First-principles data

orthorhombic Cs2ThBr2Cl3I (Fmm2) by r²SCAN => cell volume (36 atoms) 1448 Å³, volume per atom 40.23 Å³
cubic intermetallic TiCu2Ga (Fm-3m) by SCAN => cell volume 210.4 Å³, number of atoms in the cell 16
orthorhombic La2WN4 (lanthanum tungsten nitride) (Fddd) by PET-MAD-S 1.6+D3(BJ) (machine-learned potential) => cell volume 940.8 Å³, number of formula units Z 8
orthorhombic SnGe2SiO8 (Pmmm) by MACE-MPA-0+D3(BJ) (machine-learned potential) => cell volume 118.1 Å³, number of formula units Z 1, volume per atom 9.845 Å³
Mn5FeAs4 (Cmc21) by GGA-PBE => cell volume 576.0 Å³, number of formula units Z 4
rhombohedral intermetallic Mg4NiRh3 (R-3m) by r²SCAN => cell volume (hexagonal axes, Z = 3) 347.5 Å³, volume per atom 14.48 Å³
tetragonal intermetallic KPt3Ga4 (P4/mmm) by r²SCAN => cell volume (8 atoms) 153.0 Å³
orthorhombic intermetallic Ce4CuPt3In2 (Amm2) by r²SCAN => cell volume 455.1 Å³, number of atoms in the cell 20, volume per atom 22.76 Å³